formula & symmetry & functional & result \\
\hline
tetragonal As$_4$NiPd$_3$Sr$_2$ & No. 115 & r2SCAN & ħω_p (intraband, unscreened) 3.97 eV; minimum unscreened ħω_p over polarizations 1.64 eV; first (lowest) plasmon energy 14.82 eV; plasmonic quality factor −ε$_1$/ε$_2$ at 633 nm 0.67; α$_s$ (opaque sample) 41 %; visible light transmission (VLT) through a 10 nm film 49 % \\
SrCu2ZnAl & Imm2 & r2SCAN & ħω_p (intraband, unscreened) 5.79 eV; minimum unscreened ħω_p over polarizations 4.49 eV; first (lowest) plasmon energy 11.68 eV; plasmonic quality factor −ε$_1$/ε$_2$ at 633 nm 1.2; α$_s$ (opaque sample) 27 %; visible light transmission (VLT) through a 10 nm film 33 % \\
La2Pd8P & Amm2 & r2SCAN & ħω_p (intraband, unscreened) 2.94 eV; minimum unscreened ħω_p over polarizations 2.14 eV; plasmonic quality factor −ε$_1$/ε$_2$ at 633 nm 0.07; α$_s$ (opaque sample) 42 %; visible light transmission (VLT) through a 10 nm film 21 %; width of the photon-energy range with hyperbolic dispersion 0.00 eV \\
monoclinic IrSnY$_2$ & No. 11 & r2SCAN & ħω_p (intraband, unscreened) 2.66 eV; minimum unscreened ħω_p over polarizations 1.89 eV; first (lowest) plasmon energy 14.18 eV; plasmonic quality factor −ε$_1$/ε$_2$ at 633 nm 0.11; α$_s$ (opaque sample) 46 %; visible light transmission (VLT) through a 10 nm film 33 % \\
Hf6Ni2N & C2/m & r2SCAN & ħω_p (intraband, unscreened) 2.71 eV; minimum unscreened ħω_p over polarizations 1.88 eV; first (lowest) plasmon energy 17.41 eV; plasmonic quality factor −ε$_1$/ε$_2$ at 633 nm 0.08; α$_s$ (opaque sample) 44 %; visible light transmission (VLT) through a 10 nm film 26 % \\
trigonal AgPtSn$_2$ & No. 164 & r2SCAN & ħω_p (intraband, unscreened) 6.38 eV; minimum unscreened ħω_p over polarizations 5.10 eV; first (lowest) plasmon energy 12.94 eV; plasmonic quality factor −ε$_1$/ε$_2$ at 633 nm 0.79; α$_s$ (opaque sample) 29 %; visible light transmission (VLT) through a 10 nm film 25 % \\
trigonal AgAl$_2$Ga$_2$Y & No. 164 & r2SCAN & ħω_p (intraband, unscreened) 3.98 eV; first (lowest) plasmon energy 14.09 eV; plasmonic quality factor −ε$_1$/ε$_2$ at 633 nm 0.07; α$_s$ (opaque sample) 37 %; visible light transmission (VLT) through a 10 nm film 16 %; width of the photon-energy range with hyperbolic dispersion 0.00 eV \\
Sr2AuZn3 & Fmmm & r2SCAN & ħω_p (intraband, unscreened) 5.07 eV; minimum unscreened ħω_p over polarizations 4.35 eV; first (lowest) plasmon energy 9.31 eV; plasmonic quality factor −ε$_1$/ε$_2$ at 633 nm 1.2; α$_s$ (opaque sample) 28 %; visible light transmission (VLT) through a 10 nm film 43 % \\
monoclinic CuPdSe & No. 12 & r2SCAN & ħω_p (intraband, unscreened) 3.92 eV; minimum unscreened ħω_p over polarizations 3.47 eV; first (lowest) plasmon energy 17.14 eV; α$_s$ (opaque sample) 45 %; visible light transmission (VLT) through a 10 nm film 34 %; width of the photon-energy range with hyperbolic dispersion 0.00 eV \\
orthorhombic B$_4$ReTb & No. 55 & r2SCAN & ħω_p (intraband, unscreened) 2.54 eV; minimum unscreened ħω_p over polarizations 2.02 eV; first (lowest) plasmon energy 21.31 eV; α$_s$ (opaque sample) 53 %; visible light transmission (VLT) through a 10 nm film 28 %; width of the photon-energy range with hyperbolic dispersion 0.00 eV \\
tetragonal Au$_2$InZr$_2$ & No. 127 & r2SCAN & ħω_p (intraband, unscreened) 3.44 eV; minimum unscreened ħω_p over polarizations 2.90 eV; first (lowest) plasmon energy 13.49 eV; α$_s$ (opaque sample) 43 %; visible light transmission (VLT) through a 10 nm film 20 %; width of the photon-energy range with hyperbolic dispersion 0.00 eV \\
orthorhombic Ca$_7$In$_3$N$_2$ & No. 65 & r2SCAN & ħω_p (intraband, unscreened) 3.26 eV; minimum unscreened ħω_p over polarizations 2.39 eV; first (lowest) plasmon energy 10.74 eV; α$_s$ (opaque sample) 59 %; visible light transmission (VLT) through a 10 nm film 37 %; width of the photon-energy range with hyperbolic dispersion 0.19 eV \\